Calculated properties

Compound, Space group, Method, Result
EuGeBr4, C2, r2SCAN+rVV10, shortest Ge–Br bond length 2.58 Å; shortest Eu–Br bond length 2.99 Å
BaSr4Ca5, P4/mmm, DFT-r2SCAN, shortest Sr–Ca bond length 4.00 Å; shortest Ba–Ca bond length 4.13 Å
Zn4GaAl5, C2/m, DFT-r2SCAN, dNN(Zn–Zn) 2.64 Å; dNN(Al–Al) 2.67 Å; shortest Zn–Ga bond length 2.70 Å
ZrGa2Al6, C2/m, DFT-r2SCAN, shortest Ga–Al bond length 2.70 Å; dNN(Al–Al) 2.72 Å; shortest Zr–Ga bond length 2.86 Å
Y8Si3Te3Se, R-3m, r2SCAN+rVV10, shortest Y–Si bond length 2.84 Å; shortest Y–Se bond length 2.96 Å; shortest Y–Te bond length 3.10 Å
CsRbK2Sb2O5, Cm, DFT-r2SCAN, shortest Sb–O bond length 1.91 Å; shortest K–O bond length 2.63 Å; shortest Rb–O bond length 2.87 Å; shortest Cs–O bond length 3.04 Å
Y5Zn4Al, P4/mmm, DFT-r2SCAN, shortest Y–Zn bond length 3.08 Å; shortest Y–Al bond length 3.13 Å
Y2RhIr, P4/mmm, DFT-r2SCAN, shortest Y–Ir bond length 2.96 Å; shortest Y–Rh bond length 2.96 Å
BaAg8In4, I4/mmm, DFT-r2SCAN, dNN(Ag–Ag) 2.86 Å; shortest Ag–In bond length 2.86 Å; shortest Ba–Ag bond length 3.49 Å
Lu5Co4Si14, P2_1/c, DFT-r2SCAN, shortest Co–Si bond length 2.25 Å; dNN(Si–Si) 2.38 Å; shortest Lu–Si bond length 2.84 Å
SrMn(PO4)2, C2/m, r2SCAN+U, shortest P–O bond length 1.51 Å; shortest Mn–O bond length 1.84 Å; shortest Sr–O bond length 2.59 Å
DyCoH6, R-3m, DFT-r2SCAN, shortest Co–H bond length 1.50 Å; shortest Dy–H bond length 2.36 Å
PtTeCl, P4_2/mmc, r2SCAN+rVV10, shortest Pt–Cl bond length 2.47 Å; shortest Pt–Te bond length 2.58 Å
HfNi15Sn4, P4/mmm, DFT-r2SCAN, shortest Hf–Ni bond length 2.60 Å; dNN(Ni–Ni) 2.60 Å; shortest Ni–Sn bond length 2.60 Å
Nd7NiBr12, R-3, r2SCAN+rVV10, shortest Nd–Ni bond length 2.72 Å; shortest Nd–Br bond length 2.96 Å
Zr2TiPd4P4, Pm, DFT-r2SCAN, shortest Pd–P bond length 2.40 Å; shortest Ti–P bond length 2.46 Å; shortest Zr–P bond length 2.66 Å
Co2Ti3Nb(PO4)6, R3, r2SCAN+U, shortest P–O bond length 1.50 Å; shortest Ti–O bond length 1.89 Å; shortest Nb–O bond length 1.96 Å; shortest Co–O bond length 2.18 Å
KAg2MoCl8, P-1, r2SCAN+U+rVV10, shortest Mo–Cl bond length 2.36 Å; shortest Ag–Cl bond length 2.52 Å; shortest K–Cl bond length 3.06 Å
Tl2H2Te, R-3m, r2SCAN+rVV10, dNN(H–H) 0.75 Å; shortest Tl–H bond length 2.99 Å; shortest Tl–Te bond length 3.29 Å
Sc10In3Te3, P-62m, DFT-r2SCAN, shortest Sc–Te bond length 2.87 Å; shortest Sc–In bond length 2.88 Å; dNN(Sc–Sc) 2.98 Å
Ga4TeSe3, P6_3mc, r2SCAN+rVV10, dNN(Ga–Ga) 2.42 Å; shortest Ga–Se bond length 2.48 Å; shortest Ga–Te bond length 2.60 Å
LiAlSi2O6·H2O, P1, DFT-r2SCAN, shortest H–O bond length 0.97 Å; shortest Si–O bond length 1.59 Å; shortest Al–O bond length 1.72 Å; shortest Li–O bond length 1.93 Å
PaNiRh2, P4/mmm, DFT-r2SCAN, shortest Ni–Rh bond length 2.79 Å; shortest Pa–Rh bond length 2.79 Å
Ca4PtZn3, Pmm2, DFT-r2SCAN, shortest Pt–Zn bond length 2.56 Å; dNN(Zn–Zn) 2.58 Å; shortest Ca–Pt bond length 3.00 Å; shortest Ca–Zn bond length 3.04 Å
Ga(NO2)(NO3)4, C2, r2SCAN+rVV10, shortest N–O bond length 1.12 Å; shortest Ga–O bond length 1.90 Å
YCo2RuC, P4/mmm, DFT-r2SCAN, shortest Co–C bond length 1.98 Å; shortest Ru–C bond length 2.05 Å; shortest Y–Ru bond length 2.80 Å
LaY2Ni2B2N3, I4/mmm, DFT-r2SCAN, shortest B–N bond length 1.45 Å; shortest Ni–B bond length 2.13 Å; shortest La–N bond length 2.50 Å; shortest Y–N bond length 2.50 Å
IrMoO6, P2_1/c, DFT-r2SCAN, shortest Ir–O bond length 1.88 Å; shortest Mo–O bond length 1.89 Å
HfTi3Sb2, I4mm, DFT-r2SCAN, dNN(Ti–Ti) 2.79 Å; shortest Ti–Sb bond length 2.83 Å; shortest Hf–Sb bond length 2.84 Å
Ta5Si, Cmmm, DFT-r2SCAN, shortest Ta–Si bond length 2.77 Å; dNN(Ta–Ta) 2.77 Å
TeSe2, R-3m, r2SCAN+rVV10, shortest Te–Se bond length 2.82 Å
Li2MgGeBr6, R3, r2SCAN+rVV10, shortest Mg–Br bond length 2.64 Å; shortest Li–Br bond length 2.65 Å; shortest Ge–Br bond length 2.75 Å